{"formula": "In2TeS", "sg": "#160", "xc": "DFT (LDA)", "unit-cell volume (hexagonal axes) [Å³]": 297.6, "number of formula units Z": 3}